{"formula": "orthorhombic Ca₂HgAs₂", "sg": "Cmc2₁", "xc": "r2SCAN+rVV10", "single-crystal elastic constant C11 [GPa]": 125, "single-crystal elastic constant C12 [GPa]": 40.5, "single-crystal elastic constant C13 [GPa]": 27.5, "single-crystal elastic constant C22 [GPa]": 85.9, "single-crystal elastic constant C23 [GPa]": 36.7, "single-crystal elastic constant C33 [GPa]": 48.5}